We ran r2SCAN on La2Rh6Sb [C2/m, #12] and found that its interband ε2 (0.5 eV) is 83, its interband ε2 (0.75 eV) is 61, its interband ε2 (1 eV) is 51, its interband ε2 (1.25 eV) is 40, its interband ε2 (1.5 eV) is 30 and its interband ε2 (2 eV) is 20.
When Mg4Sn2Bi [P21/m] is calculated with r2SCAN, the interband ε2 (3 eV) is 16 and the interband ε2 (5 eV) is 3.7.
When Pt6In5B2 [P-62m] is calculated with r2SCAN, the interband ε2 (3 eV) is 15 and the interband ε2 (5 eV) is 8.4.
We ran r2SCAN on Ba2Ag2Zn15 [R-3m, #166] and found that its interband ε2 (3 eV) is 10 and its interband ε2 (5 eV) is 3.8.
When Pd5AgGa3 [P6_3/mcm, #193] is calculated with r2SCAN, the interband ε2 (0.5 eV) is 111, the interband ε2 (0.75 eV) is 45, the interband ε2 (1 eV) is 32, the interband ε2 (1.25 eV) is 24, the interband ε2 (1.5 eV) is 16 and the interband ε2 (2 eV) is 11.
We ran r2SCAN on CrPt5Sb [P4/mmm, #123] and found that its interband ε2 (0.5 eV) is 52, its interband ε2 (0.75 eV) is 40, its interband ε2 (1 eV) is 35, its interband ε2 (1.25 eV) is 39, its interband ε2 (1.5 eV) is 40 and its interband ε2 (2 eV) is 32.
We ran r2SCAN+rVV10 on BaSr2Al2Sb4 [C2/m, #12] and found that its interband ε2 (0.5 eV) is 2.6, its interband ε2 (0.75 eV) is 2.0, its interband ε2 (1 eV) is 2.3, its interband ε2 (1.25 eV) is 6.2, its interband ε2 (1.5 eV) is 9.0 and its interband ε2 (2 eV) is 10.
We ran r2SCAN on Sc4AuC3 [P6_3/mmc, #194] and found that its interband ε2 (0.5 eV) is 17, its interband ε2 (0.75 eV) is 27, its interband ε2 (1 eV) is 13, its interband ε2 (1.25 eV) is 19, its interband ε2 (1.5 eV) is 32 and its interband ε2 (2 eV) is 29.
When CeOsSi [P4/nmm, #129] is calculated with r2SCAN, the interband ε2 (0.5 eV) is 42, the interband ε2 (0.75 eV) is 37, the interband ε2 (1 eV) is 27, the interband ε2 (1.25 eV) is 31, the interband ε2 (1.5 eV) is 20 and the interband ε2 (2 eV) is 14.
We ran r2SCAN+rVV10 on La4YTe5 [I4/m] and found that its interband ε2 (3 eV) is 1.9 and its interband ε2 (5 eV) is 9.5.
When PdCuAu2 [P4/mmm] is calculated with r2SCAN, the interband ε2 (0.5 eV) is 48, the interband ε2 (0.75 eV) is 36, the interband ε2 (1 eV) is 29, the interband ε2 (1.25 eV) is 22, the interband ε2 (1.5 eV) is 16 and the interband ε2 (2 eV) is 13.
When LaY3P4 [Cmmm, #65] is calculated with r2SCAN, the interband ε2 (3 eV) is 8.9 and the interband ε2 (5 eV) is 8.9.
When Y2SeBr2 [R-3m, #166] is calculated with r2SCAN+rVV10, the interband ε2 (3 eV) is 0.41 and the interband ε2 (5 eV) is 1.1.
When Sr2AgZn4Ga3 [P-4m2, #115] is calculated with r2SCAN, the interband ε2 (0.5 eV) is 86, the interband ε2 (0.75 eV) is 43, the interband ε2 (1 eV) is 30, the interband ε2 (1.25 eV) is 22, the interband ε2 (1.5 eV) is 20 and the interband ε2 (2 eV) is 19.
When Ca4Cu2Ag5 [P2/m, #10] is calculated with r2SCAN, the interband ε2 (3 eV) is 4.3 and the interband ε2 (5 eV) is 3.1.
When La3AuAl3Ge2 [P-62m, #189] is calculated with r2SCAN, the interband ε2 (3 eV) is 19 and the interband ε2 (5 eV) is 7.1.